## CoGa2O4 in No. 91
r2SCAN+U results
unit cell volume: 287.3 Å³
number of atoms in the cell: 28
volume per atom: 10.26 Å³

## Ir3Ag in P4/mmm
LDA results
unit cell volume (4 atoms): 57.44 Å³

## AlAs2B in No. 8
PBEsol results
unit cell volume: 579.5 Å³
number of atoms in the cell: 32

## Ba2N2Ni in No. 139
r2SCAN results
unit cell volume (10 atoms): 214.4 Å³
volume per atom: 21.44 Å³

## ordered Ga0.5Al0.5P0.75As0.25 in No. 42
r2SCAN results
unit cell volume: 671.5 Å³
number of atoms in the cell: 32
volume per atom: 20.99 Å³

## FeGa3O6 in No. 187
PBE0 results
unit cell volume (10 atoms): 103.1 Å³
volume per atom: 10.31 Å³

## Ni3Sn-type Al3La in No. 194
r2SCAN results
unit cell volume (Z = 2): 179.9 Å³

## As2CoFe in No. 8
r2SCAN results
unit cell volume (Z = 2): 136.9 Å³

## GaS in R-3m
r2SCAN+rVV10 results
unit cell volume (hexagonal axes, Z = 6): 259.3 Å³

## Zr8Zn3CdO2 in P1
HSE06 results
unit cell volume: 253.0 Å³
number of formula units Z: 1
volume per atom: 18.07 Å³

## B2N3Sc in No. 42
rev-vdW-DF2 results
unit cell volume (24 atoms): 282.5 Å³

## BiCa4IS2 in No. 139
PBEsol results
unit cell volume (Z = 2): 444.0 Å³
volume per atom: 27.75 Å³

## Mo2S6Se2VW in No. 1
rVV10 results
unit cell volume (12 atoms): 227.1 Å³

## BaO6RuSrZr in No. 47
PBEsol results
unit cell volume: 132.7 Å³
number of formula units Z: 1

## Hf3Ta2 in No. 166
r2SCAN results
unit cell volume (hexagonal axes): 304.1 Å³
number of formula units Z: 3
volume per atom: 20.27 Å³

## PbCu4(SeO3)4Br2 in C2/c
r2SCAN results
unit cell volume: 1498 Å³
number of formula units Z: 4
volume per atom: 16.28 Å³

## NO2 in No. 186
r2SCAN+D4 results
unit cell volume: 154.8 Å³
number of atoms in the cell: 12

## SnTe4W in No. 8
rVV10 results
unit cell volume: 349.1 Å³
number of atoms in the cell: 12

## Pb4HgSe2Te3 in I4mm
GFN1-xTB (tight binding) results
unit cell volume: 560.0 Å³
number of atoms in the cell: 20
volume per atom: 28.00 Å³

## Cd2ZnSe2Te in Imm2
Stillinger-Weber (force field) results
unit cell volume: 334.8 Å³
number of atoms in the cell: 12
volume per atom: 27.90 Å³

## CoNi12Rh3 in No. 123
r2SCAN results
unit cell volume (16 atoms): 181.1 Å³

## ThCo2H2 in P6/mmm
LDA results
unit cell volume: 52.85 Å³
number of atoms in the cell: 5

## AlGaO3 in No. 161
HSE06 results
unit cell volume (hexagonal axes, 30 atoms): 270.3 Å³
volume per atom: 9.010 Å³

## Al5B11Be4O28 in No. 1
r2SCAN results
unit cell volume (48 atoms): 397.0 Å³
volume per atom: 8.270 Å³

## F6INa in No. 166
LDA results
unit cell volume (hexagonal axes, Z = 3): 369.8 Å³

## Cl2Fe in No. 166
LDA results
unit cell volume (hexagonal axes): 168.7 Å³
number of formula units Z: 3

## ordered Sn0.375Si0.625 in No. 160
LDA results
unit cell volume (hexagonal axes): 581.6 Å³
number of atoms in the cell: 24

## Cd2HgSe2S in P3m1
PBE results
unit cell volume: 346.4 Å³
number of formula units Z: 2
volume per atom: 28.87 Å³

## AuCaGa4 in No. 63
r2SCAN results
unit cell volume: 460.1 Å³
number of formula units Z: 4
volume per atom: 19.17 Å³

## Hf2Rh3Zr3 in No. 71
PET-MAD-S 1.6 (machine-learned potential) results
unit cell volume: 299.7 Å³
number of atoms in the cell: 16

## AlO3Rh in No. 160
HSE06 results
unit cell volume (hexagonal axes, 15 atoms): 145.8 Å³

## Ni2PdPt in No. 99
EAM (force field) results
unit cell volume (Z = 1): 51.15 Å³